wurtzite-derived Zn₂PN₃, 2p core orbital of phosphorus, reference: CoP, in space group 62; r2SCAN; core-electron binding energy (CEBE) measured from the VB top: 131.38 eV; XPS chemical shift: 1.88 eV; initial-state shift: 0.16 eV; core-hole screening contribution to the binding energy shift: 1.71 eV
GdGaₓSc₁₋ₓO₃ (x = 0.25) (space group #62), statistically disordered mixed crystal; r2SCAN; mixing energy per atom (ΔE_mix): 5.6 meV atom⁻¹; solid-solution interaction parameter W: 0.148 eV per shared site; net spin magnetic moment per atom: 0.00 μ_B/atom; crystallographic density Dx: 6.99 g/cm3; excess volume over the linear Vegard interpolation between end members: 0.1 %
tetragonal ZnBr₂ (space group #142), Se_Br defect, Wyckoff position 32g (0.01, -0.0, 0.88), chemical potential limit giving the lowest defect formation energy; r²SCAN+rVV10 with HSE06 band edges; E_form at the VBM (q = +1): 0.58 eV; E_form at the VBM (q = 0): 1.45 eV; E_form at the VBM (q = -1): 3.81 eV
trigonal TiCrSi₃C₅ (space group #156); PBEsol; lowest Γ-point phonon frequency excluding acoustic modes (imaginary reported as negative): 80.93 1/cm
monoclinic SbInSe₂ (space group #8); HSE06 (remark: doubtful); me*: 0.24 mₑ
LaNiP (space group P63/mmc); r2SCAN; modulus of rigidity: 51 GPa; modulus of elasticity: 133 GPa
Ag2HgSiSe3S (space group Cm); r²SCAN+rVV10; volume per atom: 24.2 Å³/atom
rock-salt ScBi, conduction electrons; r²SCAN + spin-orbit coupling (remark: The undoped crystal's own electrons and holes change the coefficient by 10 μV/K or more up to 10²¹ per cm³ at 300 K, up to 10²¹ at 600 K and up to 10²¹ at 900 K, and the second set's often at heavier doping and lower temperature too. Those values hang on the overlap, and on giving electrons and holes the same relaxation time. r2SCAN can close a real gap. HSE06 gives these bands no gap); thermopower S with 1e+18 carriers/cm³ at 300 K: -6 uV/K; thermopower S with 1e+19 carriers/cm³ at 300 K: -6 uV/K; thermopower S with 1e+20 carriers/cm³ at 300 K: -6 uV/K; thermopower S with 1e+21 carriers/cm³ at 300 K: -7 uV/K
triclinic Na₂HfSi₂O₇ (space group #2), Al_Si defect, 2i site at (0.27, 0.85, 0.85), under the growth conditions most favorable for the defect; r²SCAN with HSE06 band edges; E_form at the VBM (q = +2): 1.21 eV; E_form at the VBM (q = 0): 1.57 eV; E_form at the VBM (q = -1): 3.34 eV
orthorhombic PtAuIn (space group #74); r2SCAN; lowest Γ-point phonon frequency excluding acoustic modes (imaginary reported as negative): 37.46 1/cm
monoclinic Ta₂S₅ (space group #15); PET-OMat-S (machine-learned potential); lowest Γ-point phonon frequency excluding acoustic modes (imaginary reported as negative): 44.07 1/cm
4H-SiC, nearest-neighbor Cl_C–V_C pair; HSE06; M_tot (q = +3): 0 Bohr magnetons; M_tot (q = +2): 1 Bohr magnetons
orthorhombic C₄H₁₀NO₅Re (space group #29), 2 GPa; r²SCAN+D3(BJ); largest H–ligand distance in the first coordination shell: 1.096 angstrom; (V − V0)/V0: -8.697 %
enargite-type Cu₃SbS₄, Si_Sb defect, at the allowed chemical potentials that minimize its formation energy; r²SCAN with HSE06 band edges (remark: further charges may be stable); formation energy with the Fermi level at midgap: 0.11 eV
Hg2Br3F (space group C2/m); r²SCAN+rVV10; splitting of the top two valence bands: 0.01 eV
orthorhombic Ba₂SiAs₃ (space group #64); r²SCAN+rVV10; Fermi-level DOS projected onto Ba 5d orbitals (per eV per Ba atom): 0.11; Fermi-level DOS projected onto Si 3p orbitals (per eV per Si atom): 0.025; Fermi-level DOS projected onto As 4s orbitals (per eV per As atom): 0.008; Fermi-level DOS projected onto As 4p orbitals (per eV per As atom): 0.56
BaIrₓRh₁₋ₓIn₂ (x = 0.75) (space group #63), statistically disordered mixed crystal; r2SCAN; E_f: -0.53 eV/atom
monoclinic Ag₂In₂Te₃S (space group #5), hole carriers; HSE06 + spin-orbit coupling; maximum power factor divided by relaxation time at 300 K: 5.5 ×10¹⁰ W/(m K² s); maximum power factor divided by relaxation time at 600 K: 18 ×10¹⁰ W/(m K² s); maximum power factor divided by relaxation time at 900 K: 31 ×10¹⁰ W/(m K² s)
ErCuPb (space group P63mc); r²SCAN + spin-orbit coupling (remark: The undoped crystal's own electrons and holes change the coefficient by 10 μV/K or more up to 10²⁰ per cm³ at 300 K, up to 10²¹ at 600 K and up to 10²¹ at 900 K, and the second set's often at heavier doping and lower temperature too. Those values, of which some even have their sign reversed, hang on the overlap, and on giving electrons and holes the same relaxation time. r2SCAN can close a real gap. In the DFT code and without spin-orbit coupling, HSE06 gives these bands no gap); undoped Seebeck coefficient at 300 K in the density-of-states scattering model: 3 uV/K; undoped Seebeck coefficient at 600 K in the density-of-states scattering model: 10 uV/K; undoped Seebeck coefficient at 900 K in the density-of-states scattering model: 13 uV/K
monoclinic BiGaO₃ (space group #14); HSE06; calculated Eg: 4.30 eV
orthorhombic CoPt₆Ge (space group #69); r2SCAN; magnetic moment per atom: 0.00 μ_B/atom
nordenskiöldine (CaSn(BO₃)₂), Be_B defect; r²SCAN with HSE06 band edges; no-phonon line energy for electron trapping by the defect in charge state 0: 3.93 eV; reorganization energy for electron capture by the q = 0 defect: 1.25 eV; mean phonon energy of the q → q − 1 electron-capture transition with q = 0: 72 meV; lower bound on the Huang–Rhys factor S for electron capture in charge state 0: 17.4; classical barrier for nonradiative electron capture in the 0 charge state: 1.43 eV; emission peak energy for radiative electron capture in charge state 0: 2.68 eV
hexagonal Y₃IrPdAgIn₃ (space group #174); r2SCAN; main component Vzz of the EFG tensor at Y: 5.57 ×10²¹ V/m²; electric field gradient asymmetry η at the yttrium nucleus: 0.44; main component Vzz of the EFG tensor at Pd: 15.7 ×10²¹ V/m²; electric field gradient asymmetry η at the palladium nucleus: 0.00; abs(CQ) for Pd: 251 MHz; frequency of the uppermost Pd NQR line: 75.4 MHz
monoclinic RbPuGeTe₃ (space group #11); r²SCAN+rVV10; minimum Ge–Te interatomic distance: 2.66 angstrom; minimum Pu–Te interatomic distance: 3.11 angstrom; minimum Rb–Te interatomic distance: 3.63 angstrom